Computed values

Na2Ag2NiCl6 in C2/m; r2SCAN+U+rVV10; average electron effective mass: 26.00 m₀
AgF2H in R-3m, rhombohedral; DFT-PBEsol; average electron effective mass: 0.55 m₀
AgSbF4 in P4/mmm, tetragonal; DFT-PBEsol; elastic modulus C33: 114.1 GPa; elastic modulus C44: 15.50 GPa; Poisson's ratio (Hill): 0.365; longitudinal sound speed in the polycrystalline material: 4.485 km/s; transverse sound velocity vt of the polycrystalline aggregate: 2.066 km/s; elastic-constant Debye temperature TD: 285.1 K
Fe7Al3H2 in Cmmm, orthorhombic; DFT-r2SCAN; resistivity–mean free path product along the worst axis: 15.8 ×10⁻¹⁶ Ω m²; charge-current spin polarization Pj: 71 %